Cd3AgK4F12 in Im-3m, no. 229
functional: r2SCAN
net magnetization: 0.00 μB per atom

Ba4PdSn in C2/c
functional: r2SCAN
net magnetization: 0.08 μB per atom